Compound, Symmetry, Method, Conventional cell volume [Å³], Number of formula units Z, Volume per atom [Å³]
triclinic Sn₅Si, "P1, no. 1", r²SCAN, 2553, 13, 32.73